Compound; Space group; System; Theory; Result
monoclinic Sn5(BF4)F9; P21/c; interstitial H atom; r²SCAN+rVV10 with HSE06 band edges; "charge-state transition level (-/+) referenced to the VBM 2.73 eV; charge-state transition level (-/+) under the CBM 2.19 eV"
TaCu3; Pm-3m; on the lattice of TaCo3; r2SCAN meta-GGA; minimum optical phonon frequency ω_min at the Γ point (imaginary modes negative) 145.5 cm-1
orthorhombic CsCdPuCl6; Imma; -; r²SCAN+U; net magnetization 0.17 T
BeGeP2; I-42d; (110) surface; r²SCAN+rVV10; surface energy per unit area 1.28 J/m^2
orthorhombic La4InSbN; Cmcm; -; r²SCAN+rVV10; total spin moment M_spin with spin–orbit coupling (SOC) 0.82 μB per formula unit
MnAu2Br6; C2/c; -; r²SCAN+U+rVV10; "average Bader charge of Mn 1.36 e; average Bader charge of Au 0.39 e; average Bader charge of Br -0.36 e"
Ag2ScInO4; P-3m1; at 600 K; r2SCAN meta-GGA; "median mean free path Λ of thermal energy carriers 27 nm; median group velocity vg of the heat carriers 3.2 km s⁻¹; median phonon scattering time for heat-carrying modes 8.3 ps"
Pd2Al5; C2/c; -; r2SCAN meta-GGA; "average Bader charge of Pd -3.33 e; average Bader charge of Al 1.33 e"
triclinic C9H14N4NiS4; P-1; -; r²SCAN + spin-orbit coupling; "magnitude of the valence-band spin splitting 0.00 meV; spin-splitting parameter α of the valence band 0.00 eV Å; spin splitting ΔCB 0.00 meV; linear spin-splitting coefficient of the conduction band 0.00 eV Å"
triclinic BaMn2(P2O7)2; P-1; -; r²SCAN + spin-orbit coupling; Mn orbital magnetic moment (spin quantization axis along [0.57 0.29 1]) -0.027 μB
orthorhombic SrLaGa4; Immm; -; r2SCAN meta-GGA; "Im ε_inter at ħω = 0.5 eV 27; Im ε_inter at ħω = 0.75 eV 40; Im ε_inter at ħω = 1 eV 31; Im ε_inter at ħω = 1.25 eV 26; Im ε_inter at ħω = 1.5 eV 21; Im ε_inter at ħω = 2 eV 12"
orthorhombic VPdAu; Pmmm; uniaxial strain ∥ [001]: +1%; r2SCAN meta-GGA; mean atomic volume 15.0 Å3/atom
monoclinic Ba2Ir2Sn2B; C2/m; -; r2SCAN meta-GGA; calculated energy gap including spin-orbit interaction 0.00 eV
tetragonal Cu6TaNbTe8; P-4m2; -; MPB, on r²SCAN with the gap of HSE06; shortest wavelength with anomalous dispersion in a waveguide 858 nm
orthorhombic LaAgIn2; Cmcm; -; r2SCAN meta-GGA; "lanthanum electric field gradient (Vzz) -2.15 ×10²¹ V/m²; EFG asymmetry parameter η at the La site 0.96; magnitude of e²qQ/h at the La site 10.7 MHz; max. NQR freq. (La) 2.07 MHz; silver electric field gradient (Vzz) 1.15 ×10²¹ V/m²; EFG asymmetry parameter η at the Ag site 0.03"
NaAs4O6At; P6/mmm; -; r²SCAN + spin-orbit coupling; "magnitude of the valence-band spin splitting 0.00 meV; spin-splitting parameter α of the valence band 0.00 eV Å; spin splitting ΔCB 0.00 meV; linear spin-splitting coefficient of the conduction band 0.00 eV Å"
orthorhombic MgNi12B5; Immm; -; r2SCAN meta-GGA; "bare plasma frequency ωpl 2.26 eV; rms electron group velocity at EF 2.07 ×10⁵ m/s; ρλ 22.0 ×10⁻¹⁶ Ω m²; smallest principal plasma frequency 1.98 eV; highest plasma frequency ωp in any direction 2.42 eV; figure of merit ρλ along the optimal transport axis 19.5 ×10⁻¹⁶ Ω m²"
hexagonal CaNiSi2; P63/mmc; -; DFT (PBEsol); mean atomic volume 16.8 Å3/atom
monoclinic WTe3; P21/c; -; r²SCAN+rVV10; "ratio of bulk to shear moduli (K/G) 1.92; P-wave velocity VP 2.81 km s⁻¹; transverse acoustic velocity 1.56 km s⁻¹; mean sound speed 1.74 km s⁻¹; Debye temperature 171 K; κph,min 0.36 W/(m K)"
ZrO2 (100) (P42/nmc)/LaAlO3 (110) (Pm-3m); -; -; r²SCAN+rVV10; "work of separation 2.27 J/m^2; minimum distance across the interface d_min 2.07 angstrom; potential step due to the interface dipole -0.16 eV"
tetragonal Ti2SiSn; I-4m2; in the unit cell of Ti2AlSn; HSE06 hybrid DFT; "density of states within about 0.2 eV of the Fermi energy 0.588 states/eV per atom; Fermi velocity averaged over the Fermi surface 3.847 10⁵ m/s"
tetragonal Al3PAs2; I-4m2; +0.8% (110) biaxial strain; mTASK; calculated lowest direct band-gap energy E_dir 3.099 eV
tetragonal Sc2Ir5P2; P4/mmm; -; HSE06 hybrid DFT; density of states within about 0.4 eV of the Fermi energy 0.247 states/eV per atom
LiTl2CrF6; Fm-3m; -; r²SCAN+U; formation energy per atom -2.67 eV per atom
hexagonal TiPd7; P-6m2; -; r2SCAN meta-GGA; "c33 317.7 GPa; c44 38.15 GPa; Poisson's ratio (Voigt–Reuss–Hill average) 0.372; polycrystalline longitudinal elastic wave velocity vl 4.850 km s⁻¹; shear sound speed (polycrystalline) 2.190 km s⁻¹; θD from elastic constants 298.9 K"
trigonal Ba3SrTa2O9; P-3m1; -; r2SCAN meta-GGA; "modulus of rigidity (G) 60.0 GPa; E-modulus 152 GPa; Poisson's ratio (μ) 0.27; ρ 7.16 g/cm^3; K 105 GPa; universal elastic anisotropy (AU) 0.61"
monoclinic Zr2TiFe4As4; Pm; -; r2SCAN meta-GGA; "titanium electric field gradient (Vzz) -1.73 ×10²¹ V/m²; EFG asymmetry parameter η at the Ti site 0.13; magnitude of e²qQ/h at the Ti site 10.3 MHz; max. NQR freq. (Ti) 2.20 MHz"
monoclinic In2Se5; C2/m; -; r²SCAN+rVV10; "In 5s PDOS per atom integrated over occupied states 1.0; barycentre of the filled part of the In 5s band referenced to the valence band edge Ev -5.95 eV; In 5p PDOS per atom integrated over occupied states 1.6; Se 4p PDOS per atom integrated over occupied states 4.3; barycentre of the filled part of the Se 4p band referenced to the valence band edge Ev -2.54 eV"
SrHOI; P63mc; -3% biaxial strain in the (0001) plane; DFT (PBEsol); mean atomic volume 20.9 Å3/atom
La3AuSiS7; P63; -; r2SCAN meta-GGA; "electronic contribution to the dielectric constant 6.78; ε_ion 8.46; refraction index 2.60; refractive index anisotropy (Δn) 0.020; R (below Eg) 0.198; high-frequency polarizability α∞ 43.6 Å³ per formula unit"
monoclinic Rb2KPaCl8; P2/m; -; r²SCAN+rVV10; "energy above hull (E_hull) 103 meV atom⁻¹; cohesion energy 3.84 eV per atom; ρ 2.96 g/cm^3; ΔHf (incl. SOC) -2.187 eV per atom"
Bi2O2Se (112) (I4/mmm)/TiS3 (101) (P21/m); -; -; r²SCAN+rVV10 with HSE06 band edges; "band offset VBM(Bi2O2Se) − VBM(TiS3) 0.226 eV; band offset CBM(Bi2O2Se) − CBM(TiS3) 0.0881 eV"